{"formula": "AgPt₆Rh", "sg": "P4/mmm, no. 123", "xc": "r2SCAN+SOC", "total spin magnetisation (μ₀M_spin) [T]": 0.29}
{"formula": "GaNiS₂", "sg": "P4̄m2, no. 115", "xc": "r2SCAN+SOC", "total spin magnetisation (μ₀M_spin) [T]": 0.16}
{"formula": "Co₂Ta₄C", "sg": "Fd3̄m, no. 227", "xc": "r2SCAN+SOC", "total spin magnetisation (μ₀M_spin) [T]": 0.39}
{"formula": "CuPt₂Ni₉", "sg": "P4/mmm, no. 123", "xc": "r2SCAN+SOC", "total spin magnetisation (μ₀M_spin) [T]": 0.63}
{"formula": "Ru₄YCa", "sg": "F4̄3m, no. 216", "xc": "r2SCAN+SOC", "total spin magnetisation (μ₀M_spin) [T]": 0.35}
{"formula": "Ga₂CrMo₃C₂", "sg": "P3m1, no. 156", "xc": "r2SCAN+SOC", "total spin magnetisation (μ₀M_spin) [T]": 0.27}
{"formula": "ZnNi₁₆Ca₂", "sg": "R3m, no. 160", "xc": "r2SCAN+SOC", "total spin magnetisation (μ₀M_spin) [T]": 0.44}
{"formula": "ZnRhNi₂", "sg": "Cmmm, no. 65", "xc": "r2SCAN+SOC", "total spin magnetisation (μ₀M_spin) [T]": 0.24}
{"formula": "TiCr₂ZnO₆", "sg": "R3, no. 146", "xc": "r2SCAN+SOC", "total spin magnetisation (μ₀M_spin) [T]": 0.70}
{"formula": "CuRh₂Ni", "sg": "Pmm2, no. 25", "xc": "r2SCAN+SOC", "total spin magnetisation (μ₀M_spin) [T]": 0.51}
{"formula": "Fe₉Mo₂Ta", "sg": "R3̄m, no. 166", "xc": "r2SCAN+SOC", "total spin magnetisation (μ₀M_spin) [T]": 1.59}
{"formula": "Fe₉Ti₂Sc", "sg": "R3̄m, no. 166", "xc": "r2SCAN+SOC", "total spin magnetisation (μ₀M_spin) [T]": 1.26}
{"formula": "Zn₈Co₄Sc", "sg": "I4/mmm, no. 139", "xc": "r2SCAN+SOC", "total spin magnetisation (μ₀M_spin) [T]": 0.38}
{"formula": "Ni₅Fe", "sg": "C2/m, no. 12", "xc": "r2SCAN+SOC", "total spin magnetisation (μ₀M_spin) [T]": 1.17}
{"formula": "Co₃Fe₂Ge", "sg": "P3̄m1, no. 164", "xc": "r2SCAN+SOC", "total spin magnetisation (μ₀M_spin) [T]": 1.84}
{"formula": "Na2PbVCl6", "sg": "R3", "xc": "r2SCAN+SOC", "total spin magnetisation (μ₀M_spin) [T]": 0.14}
{"formula": "PtRh₆Ni₅", "sg": "Cmmm, no. 65", "xc": "r2SCAN+SOC", "total spin magnetisation (μ₀M_spin) [T]": 0.76}
{"formula": "Fe₁₂As₅", "sg": "R32, no. 155", "xc": "r2SCAN+SOC", "total spin magnetisation (μ₀M_spin) [T]": 1.51}
{"formula": "VLiNa₂Cl₆", "sg": "R3, no. 146", "xc": "r2SCAN+SOC", "total spin magnetisation (μ₀M_spin) [T]": 0.11}
{"formula": "Ni5Al", "sg": "C2/m", "xc": "r2SCAN+SOC", "total spin magnetisation (μ₀M_spin) [T]": 0.40}
{"formula": "Co₅Nb₃B₂", "sg": "P4/mbm, no. 127", "xc": "r2SCAN+SOC", "total spin magnetisation (μ₀M_spin) [T]": 0.60}
{"formula": "NiFe₂", "sg": "Cmcm, no. 63", "xc": "r2SCAN+SOC", "total spin magnetisation (μ₀M_spin) [T]": 2.19}
{"formula": "Co₈TaZr₃", "sg": "R3m, no. 160", "xc": "r2SCAN+SOC", "total spin magnetisation (μ₀M_spin) [T]": 0.65}
{"formula": "NiCo₂Fe₂", "sg": "I4/mmm, no. 139", "xc": "r2SCAN+SOC", "total spin magnetisation (μ₀M_spin) [T]": 2.18}
{"formula": "Ni₂TaSe₆", "sg": "C2/m, no. 12", "xc": "r2SCAN+SOC", "total spin magnetisation (μ₀M_spin) [T]": 0.05}
{"formula": "Co₉V₂Nb", "sg": "P4/mmm, no. 123", "xc": "r2SCAN+SOC", "total spin magnetisation (μ₀M_spin) [T]": 0.48}
{"formula": "FeTaHf", "sg": "I4mm, no. 107", "xc": "r2SCAN+SOC", "total spin magnetisation (μ₀M_spin) [T]": 0.20}
{"formula": "Pt₅RhNi₂", "sg": "Pbam, no. 55", "xc": "r2SCAN+SOC", "total spin magnetisation (μ₀M_spin) [T]": 0.36}
{"formula": "Co₅Ti", "sg": "Cmmm, no. 65", "xc": "r2SCAN+SOC", "total spin magnetisation (μ₀M_spin) [T]": 1.17}
{"formula": "NaCaVF6", "sg": "P42nm", "xc": "r2SCAN+SOC", "total spin magnetisation (μ₀M_spin) [T]": 0.19}
{"formula": "RuCoS₄", "sg": "P2₁/c, no. 14", "xc": "r2SCAN+SOC", "total spin magnetisation (μ₀M_spin) [T]": 0.13}
{"formula": "Nb3Co8Al", "sg": "R3m", "xc": "r2SCAN+SOC", "total spin magnetisation (μ₀M_spin) [T]": 0.98}